DFT results

compound & space group & system & theory & remark & result & experiment \\
\hline
tetragonal SnO$_{2}$(100) covered by α-Mg$_{3}$Sb$_{2}$(10$\bar{1}$1) & - & - & r2SCAN+rVV10 & - & work of separation (WoS) 1.15 J m-2; closest atomic contact across the interface 1.91 Å; interfacial dipole shift -1.70 eV & - \\
CaSnF6 & R-3 & - & r2SCAN meta-GGA & - & mean atomic volume 17.1 Å3/atom & - \\
tetragonal sodium borohydride & P4$_{2}$/nmc & vacant H site & r2SCAN with HSE06 band edges & - & N$_{unpaired}$ (q = +1) 0.00; N$_{unpaired}$ (q = 0) 1; N$_{unpaired}$ (q = -1) 0.00 & - \\
amorphous Ge–Te–Se (44 at.% Ge, 18 at.% Te and 38 at.% Se) & - & - & r2SCAN+rVV10 & a learned potential made the glass; this method failed its lab check; its conductivities tend to be low & thermal conductivity (Allen-Feldman, 300 K) 0.169 W/(m K); 300 K thermal diffusivity 0.123 mm²/s & - \\
rhombohedral Pt$_{3}$AgB & R$\bar{3}$m & - & r2SCAN meta-GGA & - & Fermi-level DOS including spin-orbit effects 0.39 per eV per atom & - \\
trigonal Ca$_{6}$N$_{3}$HBr$_{2}$ & P$\bar{3}$m1 & - & HSE06 hybrid DFT & - & theoretical direct band gap 3.31 eV; bandgap calculated with spin–orbit coupling (SOC) 3.31 eV & - \\
cubic barium telluride (BaTe) & Pm$\bar{3}$m & (321)-oriented surface, outermost layer BaTe, subsurface BaTe, from the bulk band edges & r2SCAN+rVV10 & - & surface ionization energy 3.97 eV & BaTe (cubic, Fm-3m): surface ionisation energy 4.8 eV (298 K, photoelectric threshold) \\
(001) orthorhombic LaPtGe$_{2}$ surface & Cmcm & 8.8 Å film & rev-vdW-DF2 & - & workfunction 3.90 eV & - \\
monoclinic Cu$_{2}$HgO$_{4}$ & C2/m & - & r2SCAN meta-GGA & - & net spin moment 0.00 μB per atom & - \\
CaMgGe2O6 & C2/c & - & r2SCAN meta-GGA & - & energy spacing of the two uppermost valence bands 0.10 eV & - \\
BaSrCu3AmO6 & P4mm & - & r2SCAN meta-GGA & - & shortest Cu–O distance 1.79 Å; shortest Am–O distance 2.43 Å; shortest Sr–O distance 2.75 Å; shortest Ba–O distance 2.77 Å & - \\
rhombohedral Na$_{6}$GaF$_{12}$ & R$\bar{3}$ & - & r2SCAN meta-GGA & - & 4s orbital population per Ga atom (occupied states) 0.4; occupied Ga 4s band center relative to the valence band maximum -4.29 eV; 4p orbital population per Ga atom (occupied states) 0.6; occupied Ga 4p band center relative to the valence band maximum -2.42 eV; 2p orbital population per F atom (occupied states) 5.6; occupied F 2p band center relative to the valence band maximum -1.36 eV & - \\
monoclinic MnN$_{2}$F$_{4}$ & C2/m & - & r2SCAN+U+rVV10 and HSE06 & - & ω$_{LO}$,max 834 cm⁻¹ & - \\
cubic MnRuIrSn & F$\bar{4}$3m & - & r2SCAN meta-GGA & - & g(E$_{F}$) 0.47 per eV per atom & - \\
tetragonal MgZnSnSe$_{4}$ & I$\bar{4}$ & - & r2SCAN+rVV10 and r2SCAN & - & position of the strongest Raman peak 198 cm⁻¹; percentage of the total Raman spectral area in the strongest line 33; Raman scattering efficiency S of the strongest mode 3500 ×10⁻⁹ per cm per sr; Raman scattering efficiency dS/dΩ summed over all modes 11000 ×10⁻⁹ per cm per sr; isotropic average of the electronic dielectric tensor 6.24 & - \\
hexagonal PrAuGe & P6$_{3}$mc & electron transport & HSE06 hybrid DFT & - & Seebeck coefficient (1e+18 cm⁻³ doping, 900 K) -13 uV/K; Seebeck coefficient (1e+19 cm⁻³ doping, 900 K) -13 uV/K; Seebeck coefficient (1e+20 cm⁻³ doping, 900 K) -15 uV/K; Seebeck coefficient (1e+21 cm⁻³ doping, 900 K) -34 uV/K & - \\